Simulation summary

Task: estimate the r²SCAN result for Zr3Ni4BiAsSb2 (space group #23).
Answer: cell volume 435.4 Å³ and number of atoms in the cell 22

Q: What does r²SCAN give for LiCuMnS2 (space group #24)?
A: The cell volume (Z = 4) is 351.4 Å³ and the volume per atom is 17.57 Å³.

Task: estimate the r²SCAN result for FeCr2Se4 (space group #227).
Answer: cell volume 1165 Å³ and number of formula units Z 8

Task: estimate the r2SCAN+U result for Li2FeTeO6 (space group #1).
Answer: cell volume (Z = 1) 102.6 Å³ and volume per atom 10.26 Å³

Task: estimate the PET-OMat-S (machine-learned potential) result for Ni2Sn (space group #194).
Answer: cell volume (6 atoms) 83.93 Å³

Q: What does PET-MAD-S 1.6 (machine-learned potential) give for BaAuGa (space group #62)?
A: The cell volume is 310.1 Å³, the number of atoms in the cell is 12 and the volume per atom is 25.84 Å³.

Q: What does MACE-MPA-0 (machine-learned potential) give for SrPbO2 (space group #28)?
A: The cell volume is 148.1 Å³ and the number of formula units Z is 2.

Task: estimate the r2SCAN+U result for FeAs2O6 (space group P-31m).
Answer: cell volume (9 atoms) 91.62 Å³

Task: estimate the PET-OMat-S (machine-learned potential) result for TiGeSi (space group #65).
Answer: cell volume (Z = 4) 184.8 Å³

Task: estimate the r²SCAN result for KMgH3 (space group Pm-3m).
Answer: cell volume (Z = 1) 63.65 Å³ and volume per atom 12.73 Å³

Task: estimate the r²SCAN result for Li2PbSnS2Se2 (space group #5).
Answer: cell volume (16 atoms) 388.5 Å³

Task: estimate the GGA-PBEsol result for Ag2CuGa2 (space group I4mm) (remark: doubtful: it relaxed to a cell whose proportions differ from the given one's by over 8%).
Answer: cell volume 154.0 Å³, number of atoms in the cell 10 and volume per atom 15.40 Å³

Task: estimate the r²SCAN result for Mo (space group Im-3m).
Answer: cell volume 31.29 Å³ and number of atoms in the cell 2

Task: estimate the LDA result for Cr2NiAu (space group #123).
Answer: cell volume (4 atoms) 49.07 Å³

Task: estimate the r²SCAN result for Li2ThP2 (space group #164).
Answer: cell volume (5 atoms) 103.9 Å³

Q: What does r2SCAN+rVV10 give for Ag4AlF7 (space group #12)?
A: The cell volume is 314.6 Å³, the number of atoms in the cell is 24 and the volume per atom is 13.11 Å³.

Task: estimate the r²SCAN result for LaZn3P3 (space group P63/mmc).
Answer: cell volume (14 atoms) 286.6 Å³

Q: What does r²SCAN give for MnPt3B (space group #221)?
A: The cell volume (Z = 1) is 72.90 Å³.

Q: What does r²SCAN give for HgF2 (space group Fm-3m)?
A: The cell volume (Z = 4) is 170.7 Å³.

Task: estimate the r2SCAN+rVV10 result for HfNi4As4 (space group #6).
Answer: cell volume 260.8 Å³ and number of formula units Z 2

Task: estimate the HSE result for Ga3AlP2As2 (space group #42).
Answer: cell volume 690.2 Å³ and number of formula units Z 4

Task: estimate the HISS result for Ni3Zn3Ge (space group R-3m).
Answer: cell volume (hexagonal axes) 272.3 Å³ and number of atoms in the cell 21

Q: What does r²SCAN give for monoclinic Cu2GeS3 (space group #9)?
A: The cell volume (24 atoms) is 438.6 Å³.

Q: What does GGA-PBEsol give for Cd3Zn3S2Se4 (space group #156)?
A: The cell volume is 288.5 Å³, the number of formula units Z is 1 and the volume per atom is 24.04 Å³.

Task: estimate the r²SCAN result for BaPtAs (space group #187).
Answer: cell volume 78.18 Å³ and number of atoms in the cell 3

Q: What does HSE give for RbCdBiI6 (space group #149)?
A: The cell volume (9 atoms) is 439.7 Å³.

Task: estimate the PET-MAD-S 1.6 (machine-learned potential) result for Sc3In2N5 (space group I4/mmm).
Answer: cell volume 237.0 Å³ and number of formula units Z 2

Task: estimate the r²SCAN result for Ba3HfSe5 (space group #127).
Answer: cell volume 589.0 Å³ and number of atoms in the cell 18

Q: What does r²SCAN give for Sr2Rh2ZnGa (space group #72)?
A: The cell volume is 544.6 Å³ and the number of formula units Z is 4.

Task: estimate the LDA result for NbSn3S2Se6 (space group #156) (remark: doubtful: it relaxed to a cell whose proportions differ from the given one's by over 8%).
Answer: cell volume 263.6 Å³, number of atoms in the cell 12 and volume per atom 21.97 Å³

Q: What does r²SCAN give for Hf3B4 (space group #71)?
A: The cell volume is 162.4 Å³ and the number of formula units Z is 2.

Q: What does MACE-MPA-0 (machine-learned potential) give for Rb2SeCl4I2 (space group I4/m)?
A: The cell volume (Z = 2) is 667.3 Å³.